Computed values

Within r2SCAN meta-GGA, triclinic RbSbSe₂ [P1̄, triclinic] is found to have a magnetic moment of 0.00 μB/formula unit.
Within DFT (PBE), ScLaBiFeO6 [R3] (remark: not the ground state) is found to have a net moment of 5.0 μB per formula unit.